According to r2SCAN+SOC, TaCoSi [Pnma] (remark: The undoped crystal's own electrons and holes change the coefficient by 10 μV/K or more up to 10²¹ per cm³ at 300 K, up to 10²¹ at 600 K and up to 10²¹ at 900 K, and the second set's often at heavier doping and lower temperature too. Those values, of which some even have their sign reversed, hang on the overlap, and on giving electrons and holes the same relaxation time. HSE06 gives these bands no gap) has an intrinsic carrier concentration n$_i$ at room temperature of 6e+20 per cm³, an intrinsic carrier concentration n$_i$ at T = 600 K of 8.1e+20 per cm³ and an intrinsic carrier concentration n$_i$ at T = 900 K of 1.2e+21 per cm³.

At the r2SCAN+SOC level, Ag$_4$(SO$_4$)Te [P2$_1$3] (remark: The undoped crystal's own electrons and holes change the coefficient by 10 μV/K or more up to 10¹⁸ per cm³ at 900 K, and the second set's often at heavier doping and lower temperature too. Those values hang on the gap, and on giving electrons and holes the same relaxation time. r2SCAN usually makes a gap too narrow. HSE06 gives these bands a gap of 1.73 eV; The holes are so heavy that they may hop rather than move in bands, which the calculation assumes) shows an intrinsic carrier concentration n$_i$ at T = 900 K of 1.1e+17 per cm³.

According to r2SCAN+SOC, rhombohedral barium bismuthate [R$\bar{3}$] (remark: The undoped crystal's own electrons and holes change the coefficient by 10 μV/K or more up to 10¹⁸ per cm³ at 300 K, up to 10²⁰ at 600 K and up to 10²⁰ at 900 K, and the second set's often at heavier doping and lower temperature too. Those values, of which some even have their sign reversed, hang on the gap, and on giving electrons and holes the same relaxation time. r2SCAN usually makes a gap too narrow. HSE06 gives these bands a gap of 0.67 eV) has an intrinsic carrier concentration n$_i$ at room temperature of 1.8e+17 per cm³, an intrinsic carrier concentration n$_i$ at T = 600 K of 7.5e+18 per cm³ and an intrinsic carrier concentration n$_i$ at T = 900 K of 3.1e+19 per cm³.

According to r2SCAN+SOC, skutterudite rhodium triantimonide (remark: The undoped crystal's own electrons and holes change the coefficient by 10 μV/K or more up to 10¹⁸ per cm³ at 300 K, up to 10¹⁹ at 600 K and up to 10¹⁹ at 900 K, and the second set's often at heavier doping and lower temperature too. Those values hang on the gap, and on giving electrons and holes the same relaxation time. HSE06 gives these bands a gap of 0.09 eV) has an intrinsic carrier concentration n$_i$ at room temperature of 9.9e+17 per cm³, an intrinsic carrier concentration n$_i$ at T = 600 K of 6.7e+18 per cm³ and an intrinsic carrier concentration n$_i$ at T = 900 K of 2e+19 per cm³.